Calculated properties

With r2SCAN, we obtain for tetragonal GaPd$_{2}$La$_{5}$ [I4/mcm, tetragonal] a cell volume per atom of 28.5 A^3/atom.

With r2SCAN, we obtain for Ir8Zn [I4/mmm] a cell volume per atom of 14.2 A^3/atom.

With HSE06, we obtain for SrCaPd2P2 [Pmm2] a cell volume per atom of 21.0 A^3/atom.

Calculations on Cm(CN2)Cl [P21/m] with r2SCAN yield a cell volume per atom of 15.0 A^3/atom.

Calculations on monoclinic Cd$_{2}$GeSe$_{4}$ [C2, monoclinic] with PBEsol (remark: doubtful: it relaxed to a cell whose proportions differ from the given one's by over 8%) yield a cell volume per atom of 25.9 A^3/atom.

With r2SCAN, we obtain for monoclinic WFeBa$_{3}$N$_{5}$ [C2/m, monoclinic] a cell volume per atom of 18.5 A^3/atom.

Calculations on cubic Pt$_{3}$IrSi$_{8}$ [Pm$\bar{3}$m, cubic] with r2SCAN+rVV10 yield a cell volume per atom of 15.6 A^3/atom.

With HSE06, we obtain for rhombohedral Mo$_{4}$V [R$\bar{3}$m, rhombohedral] a cell volume per atom of 14.9 A^3/atom.

Calculations on orthorhombic CuY$_{2}$ [Pnma, orthorhombic] with r2SCAN yield a cell volume per atom of 24.8 A^3/atom.

Calculations on monoclinic Hf$_{5}$O$_{2}$N$_{5}$ [Cm, monoclinic] with r2SCAN yield a cell volume per atom of 11.6 A^3/atom.

Calculations on monoclinic WBaN$_{3}$ [C2, monoclinic] with r2SCAN yield a cell volume per atom of 18.4 A^3/atom.

Calculations on rhombohedral Pt$_{3}$K$_{2}$CsP$_{2}$ [R$\bar{3}$m, rhombohedral] with r2SCAN+rVV10 yield a cell volume per atom of 23.9 A^3/atom.

With r2SCAN, we obtain for rhombohedral Cd$_{5}$ZnTe$_{6}$ [R3, rhombohedral] a cell volume per atom of 34.1 A^3/atom.

With r2SCAN, we obtain for ZnCrO4 [Cmcm] a cell volume per atom of 11.9 A^3/atom.

Calculations on Hg10Zn6MoO15(BO3) [P1] with r2SCAN yield a cell volume per atom of 16.4 A^3/atom.

Calculations on rhombohedral Ce$_{5}$Cm$_{3}$N$_{8}$ [R$\bar{3}$m, rhombohedral] with r2SCAN yield a cell volume per atom of 16.2 A^3/atom.